## Sc(TeO3)F in Pnna, O vacancy, site 8e at 0.06 0.55 0.59
DD-RSH-CAM results
(0/2+) defect level above the top of the valence band: 3.01 eV
(0/2+) defect level below the bottom of the conduction band: 2.92 eV
(2-/0) defect level above the top of the valence band: 4.40 eV
(2-/0) defect level below the bottom of the conduction band: 1.54 eV

## monoclinic Cr$_{2}$GaRbO$_{8}$ in C2/m, no. 12, V$_{Cr}$ defect
r2SCAN with HSE06 band edges results
(+/2+) defect level above the top of the valence band: 1.05 eV
(+/2+) defect level below the bottom of the conduction band: 2.72 eV
(0/+) defect level above the top of the valence band: 2.85 eV
(0/+) defect level below the bottom of the conduction band: 0.92 eV
(-/0) defect level above the top of the valence band: 3.34 eV
(-/0) defect level below the bottom of the conduction band: 0.42 eV

## geikielite (MgTiO3) in R-3, N on O's site
DFT-HSE06 results
(-/0) defect level above the top of the valence band: 2.25 eV
(-/0) defect level below the bottom of the conduction band: 3.06 eV

## h-BN, As$_{i}$ defect
DD-RSH-CAM results
remark: further charges may be stable
(-/0) defect level above the top of the valence band: 3.85 eV
(-/0) defect level below the bottom of the conduction band: 2.88 eV
(3-/-) defect level above the top of the valence band: 5.36 eV
(3-/-) defect level below the bottom of the conduction band: 1.38 eV

## trigonal Mg$_{2}$SrSb$_{2}$ in P$\bar{3}$m1, no. 164, Sb$_{i}$ defect
r2SCAN+rVV10 with HSE06 band edges results
remark: further charges may be stable
(-/0) defect level above the top of the valence band: 0.89 eV
(-/0) defect level below the bottom of the conduction band: 0.61 eV

## orthorhombic YOF in Pnma, no. 62, Ni$_{Y}$ defect
DFT-HSE06 results
(-/0) defect level above the top of the valence band: 1.97 eV
(-/0) defect level below the bottom of the conduction band: 4.68 eV
(2-/-) defect level above the top of the valence band: 4.66 eV
(2-/-) defect level below the bottom of the conduction band: 1.99 eV

## tetragonal scheelite VBiO$_{4}$, vanadium self-interstitial
DD-RSH-CAM results
(-/0) defect level above the top of the valence band: 3.41 eV

## T-NbYO$_{4}$, V$_{Nb}$ defect
r2SCAN with HSE06 band edges results
(+/2+) defect level above the top of the valence band: 1.50 eV
(+/2+) defect level below the bottom of the conduction band: 3.95 eV
(0/+) defect level above the top of the valence band: 1.82 eV
(0/+) defect level below the bottom of the conduction band: 3.64 eV

## double perovskite WCa$_{3}$O$_{6}$, N$_{O}$ defect, on the 4e position, fractional coordinates 0.26, 0.73, 0.43
r2SCAN with HSE06 band edges results
(2+/3+) defect level above the top of the valence band: 1.78 eV
(2+/3+) defect level below the bottom of the conduction band: 2.90 eV

## alpha-SnO in P4/nmm, interstitial Cu
DFT-HSE06 results
(0/+) defect level above the top of the valence band: 0.30 eV
(0/+) defect level below the bottom of the conduction band: 0.01 eV

## CrVO4-type InPO4 in Cmcm, Cl on O's site, site 8f at 0 0.25 0.06
r2SCAN with HSE06 band edges results
(0/+) defect level above the top of the valence band: 3.85 eV
(0/+) defect level below the bottom of the conduction band: 0.61 eV

## 2H-WSe$_{2}$, (O$_{Se}$–Cl$_{Se}$) defect complex
DFT-HSE06 results
(0/+) defect level above the top of the valence band: 1.15 eV
(0/+) defect level below the bottom of the conduction band: 0.29 eV